Calculations on the hafnium zirconium nitride Hf2ZrN (C2221, #20) with DFT (r2SCAN) yield a volume of the conventional unit cell (Z = 4) of 283.0 Å³. With MACE-MPA-0 (machine-learned potential), we obtain for CuBiOTe (P4/nmm, #129) a volume of the conventional unit cell (Z = 2) of 160.3 Å³ and a volume per atom of 20.04 Å³. Calculations on CrSiB (Cmcm) with DFT (PBE) yield a volume of the conventional unit cell (12 atoms) of 115.0 Å³ and a volume per atom of 9.580 Å³. Calculations on the tantalum vanadium carbide TaVC (P3m1, #156) with RPBE yield a volume of the conventional unit cell (Z = 1) of 38.22 Å³. Calculations on the scandium titanium nitride ScTi3N4 (Pm-3m, #221) with DFT (PBEsol) yield a volume of the conventional unit cell of 77.71 Å³ and a number of atoms in the cell of 8. Calculations on β-TiPt with DFT (r2SCAN) yield a volume of the conventional unit cell of 31.69 Å³ and a number of formula units Z of 1. Calculations on the lithium iron cobalt germanide LiFeCoGe (I-4m2, #119) with DFT (r2SCAN) yield a volume of the conventional unit cell (Z = 2) of 95.04 Å³. With TM, we obtain for the strontium uranium nickel oxide Sr2UNiO6 (Fm-3m, #225) a volume of the conventional unit cell (40 atoms) of 544.2 Å³ and a volume per atom of 13.60 Å³. With r2SCAN+U, we obtain for the strontium copper arsenide SrCuAs (P63/mmc, #194) a volume of the conventional unit cell (Z = 2) of 134.3 Å³ and a volume per atom of 22.39 Å³. Calculations on intermetallic HfAg4 (I4/mmm, #139) with SOGGA yield a volume of the conventional unit cell (Z = 2) of 173.2 Å³. With DFT (PBEsol), we obtain for Si2SnGe (Cc) a volume of the conventional unit cell of 380.8 Å³ and a number of formula units Z of 4. Calculations on 2H-SnS2 (P-3m1) with r2SCAN+D3(BJ) yield a volume of the conventional unit cell of 68.63 Å³ and a number of atoms in the cell of 3. With DFT (r2SCAN), we obtain for MgSeO3·3H2O (P213) a volume of the conventional unit cell (Z = 4) of 538.7 Å³. Calculations on the gold indium selenide AuInSe2 (R-3m, #166) with DFT (r2SCAN) yield a volume of the conventional unit cell (hexagonal axes, 12 atoms) of 330.8 Å³. Calculations on Sr2PI (R-3m, #166) with DFT (PBEsol) yield a volume of the conventional unit cell (hexagonal axes, Z = 3) of 401.3 Å³ and a volume per atom of 33.44 Å³. Calculations on the strontium copper titanium selenide SrCu2TiSe4 (Ama2, #40) with DFT (PBEsol) yield a volume of the conventional unit cell (Z = 4) of 747.4 Å³ and a volume per atom of 23.36 Å³. Calculations on GeTi3O8 (P-4m2) with PET-OMAD-S (machine-learned potential) yield a volume of the conventional unit cell of 134.3 Å³, a number of atoms in the cell of 12 and a volume per atom of 11.19 Å³. With DFT (PBEsol), we obtain for the calcium hafnium zirconium phosphide Ca2HfZrP4 (P2/m, #10) a volume of the conventional unit cell of 162.4 Å³, a number of formula units Z of 1 and a volume per atom of 20.30 Å³. Calculations on intermetallic ScPtGa (P-62m, #189) with DFT (r2SCAN) yield a volume of the conventional unit cell of 155.3 Å³ and a number of formula units Z of 3. Calculations on MnFe6Co (I4/mmm) with PET-OMat-S (machine-learned potential) yield a volume of the conventional unit cell of 181.8 Å³, a number of atoms in the cell of 16 and a volume per atom of 11.36 Å³. With PET-MAD-S 1.6+D3(BJ) (machine-learned potential), we obtain for Ga2Te3 (I41md) a volume of the conventional unit cell of 684.2 Å³, a number of atoms in the cell of 20 and a volume per atom of 34.21 Å³. With DFT (LDA), we obtain for Cs2In2Br3Cl3 (Fmm2, #42) a volume of the conventional unit cell of 1309 Å³ and a number of formula units Z of 4. With PET-OMat-S (machine-learned potential), we obtain for the iron titanium silicide FeTi2Si2 (C2/m, #12) a volume of the conventional unit cell of 280.7 Å³, a number of formula units Z of 4 and a volume per atom of 14.04 Å³. Calculations on intermetallic PtCu2Al2 (Cm, #8) with r2SCAN+rVV10+SOC yield a volume of the conventional unit cell (Z = 2) of 131.7 Å³. Calculations on ordered LaAlSe0.5S1.5 (Cm, #8) with BEEF-vdW yield a volume of the conventional unit cell of 376.1 Å³ and a number of atoms in the cell of 16. Calculations on intermetallic TaCu (Pm-3m, #221) with DFT (LDA) yield a volume of the conventional unit cell of 28.50 Å³ and a number of formula units Z of 1. Calculations on the calcium gallium telluride CaGa2Te4 (Cccm, #66) with DFT (r2SCAN) yield a volume of the conventional unit cell (Z = 4) of 894.0 Å³. Calculations on the ytterbium rhodium germanide YbRhGe (Pnma, #62) with DFT (r2SCAN) yield a volume of the conventional unit cell (12 atoms) of 220.8 Å³. Calculations on 3R-silver aluminate with r2SCAN+D4 yield a volume of the conventional unit cell (hexagonal axes, Z = 3) of 130.9 Å³. With DFT (PBE), we obtain for the magnesium niobium oxide Mg3Nb6O11 (P-3m1, #164) a volume of the conventional unit cell (Z = 1) of 241.0 Å³. Calculations on ordered Cd0.4Hg0.4Zn0.2Se (Imm2, #44) with Stillinger-Weber (force field) yield a volume of the conventional unit cell (20 atoms) of 535.9 Å³. Calculations on HfTaV2Ge2 (P4mm) with hybrid DFT (HSE06) yield a volume of the conventional unit cell (6 atoms) of 93.98 Å³.